Simulation summary

Within r²SCAN+rVV10, MnZnBaSe₃ in No. 63 is found to have an average self-force constant of Ba of 62 N/m, an average self-force constant of Zn of 101 N/m, an average self-force constant of Mn of 49 N/m and an average self-force constant of Se of 91 N/m.
Within r2SCAN, ordered Ga₀.₂₅Al₀.₇₅N in No. 31 is found to have an average self-force constant of Ga of 305 N/m, an average self-force constant of Al of 351 N/m and an average self-force constant of N of 338 N/m.